DFT results

C10H12P2O4 (P-1) / r²SCAN+D3(BJ) / unit cell volume (Z = 1): 292.9 Å³ / volume per atom: 10.46 Å³
HoInTe2 (R-3m) / r²SCAN+rVV10 / volume of the conventional unit cell (hexagonal axes, Z = 3): 394.0 Å³
K2TiF4Cl2 (No. 12) / PBEsol / cell volume V: 346.0 Å³ / number of formula units Z: 2
Sr5Au2Ge2 (No. 64) / r2SCAN / unit cell volume: 1120 Å³ / number of atoms in the cell: 36 / volume per atom: 31.12 Å³